Computed values

r²SCAN gives Sc4Pt3Ga (R-3m) a magnetic moment per atom of 0.00 μB/atom.
r²SCAN gives hexagonal SnV (P6/mmm, #191) (-1% biaxial strain in the (10-10) plane) a unit-cell edge length c of 4.577 Å, a density of 7.234 g/cc, an average nearest-neighbor distance of 2.719 Å, a shortest V–neighbor distance in the first coordination shell of 2.692 Å, a longest V–X distance (X = first-shell neighbor) of 2.775 Å and an out-of-plane strain ε⊥ for the (101̄0) orientation of 0.632 %.
r²SCAN predicts that the (010) face of orthorhombic Ru₂HoB₂ (Fddd, #70) has a surface energy σ of 2.17 J/m².
r2SCAN+U predicts that triclinic CoCr₃P₆O₂₄ (P1, #1) has a Vzz at the Co nucleus of 18.3 ×10²¹ V/m², an asymmetry parameter η of the Co EFG tensor of 0.06, a Co quadrupolar coupling magnitude of 186 MHz and a frequency of the uppermost Co NQR line of 39.9 MHz.
HSE06 predicts that orthorhombic InTlSiS₄ (Pnma, #62) has a calculated bandgap of 3.49 eV.
PBEsol on HSE06 bands with spin–orbit coupling gives chalcopyrite-type ZnSiP₂ (+1% biaxial strain in the (001) plane) a one-third of the trace of the electron mobility tensor at 300 K of 592.4 cm²/(V s), an electron mobility at 300 K averaged over directions in the strained plane of 760.3 cm²/(V s) and a mobility of electrons along the normal to the strained plane at T = 300 K of 256.7 cm²/(V s). When ZnSiP2 (I-42d) is measured, the electron mobility is 100 cm²/(V s) (n-type, 1e17-1e18 cm-3).
r²SCAN gives orthorhombic Sn₂GaMg (Cmmm, #65) a Ga quadrupolar coupling magnitude of 5.51 MHz, a frequency of the uppermost Ga NQR line of 2.76 MHz, a Vzz at the Sn nucleus of -10.8 ×10²¹ V/m² and an asymmetry parameter η of the Sn EFG tensor of 0.37.
r²SCAN gives orthorhombic ZnTi₂O₁₀P₂ (Fdd2, #43) a ΔEf of -2.62 eV/atom.
LDA gives Ta4AlC3 (P63/mmc) an orientation-averaged shear modulus G of 163 GPa, an isotropic modulus of elasticity E of 405 GPa, a ν (polycrystalline) of 0.242, a second-order elastic constant C11 of 492 GPa, a second-order elastic constant C12 of 144 GPa and a second-order elastic constant C13 of 159 GPa. In the lab, it shows a shear modulus of 132 GPa (β, 413 MAX phase), a Young's modulus of 324 GPa (β, 413 MAX phase) and a Poisson's ratio of 0.23 (β).
r2SCAN+rVV10 predicts that ilmenite-type TlSbO3 (R-3) has an elastic stiffness constant C11 of 155 GPa, an elastic stiffness constant C12 of 71.5 GPa, an elastic stiffness constant C13 of 17.9 GPa, an elastic stiffness constant C33 of 26.4 GPa, an elastic stiffness constant C44 of 18.0 GPa and an elastic stiffness constant C14 of 3.9 GPa.
r²SCAN gives MgZr4 (I4/m) a V/N of 22.9 Å³/atom.
r²SCAN gives the 189Os Mössbauer effect in CsCl-type OsSi an Os IS (vs. 189Ir source) of 0.74 mm/s and an eQV_zz(Os) of 0.00 mm/s.